Simulation summary

| Compound | Symmetry | Case | Method | Formation enthalpy [eV] |
|---|---|---|---|---|
| AuBaInZn | R3m | Nᵢ× center, 32-atom cell, from the pure elements | SevenNet-l3i5 (machine-learned potential) | 0.10 |